- La2GeI2 (P-3m1): r²SCAN+rVV10 mean atoms-in-molecules (AIM) charge on La 1.64 e, mean atoms-in-molecules (AIM) charge on Ge -1.91 e, mean atoms-in-molecules (AIM) charge on I -0.69 e
- SrLa2Au6 (P6/mmm): r2SCAN mean atoms-in-molecules (AIM) charge on Sr 1.44 e, mean atoms-in-molecules (AIM) charge on La 1.68 e, mean atoms-in-molecules (AIM) charge on Au -0.80 e
- MnPt4Zn3 (I4/mmm): r2SCAN mean atoms-in-molecules (AIM) charge on Mn 1.04 e, mean atoms-in-molecules (AIM) charge on Pt -0.74 e, mean atoms-in-molecules (AIM) charge on Zn 0.64 e
- La2Rh2Cu (C2/c): r2SCAN mean atoms-in-molecules (AIM) charge on La 1.31 e, mean atoms-in-molecules (AIM) charge on Rh -1.11 e, mean atoms-in-molecules (AIM) charge on Cu -0.40 e
- SrAg5In2 (Immm): r2SCAN mean atoms-in-molecules (AIM) charge on Sr 1.42 e, mean atoms-in-molecules (AIM) charge on Ag -0.34 e, mean atoms-in-molecules (AIM) charge on In 0.15 e
- monoclinic MnV2O6: r²SCAN+U mean atoms-in-molecules (AIM) charge on Mn 1.67 e, mean atoms-in-molecules (AIM) charge on V 2.34 e, mean atoms-in-molecules (AIM) charge on O -1.06 e
- OsTc2O8 (P-3m1): r²SCAN+rVV10 mean atoms-in-molecules (AIM) charge on Os 2.12 e, mean atoms-in-molecules (AIM) charge on Tc 2.48 e, mean atoms-in-molecules (AIM) charge on O -0.88 e
- BaAgCoF6 (P1): r²SCAN+U mean atoms-in-molecules (AIM) charge on Ag 0.82 e, mean atoms-in-molecules (AIM) charge on Ba 1.75 e, mean atoms-in-molecules (AIM) charge on Co 1.97 e, mean atoms-in-molecules (AIM) charge on F -0.76 e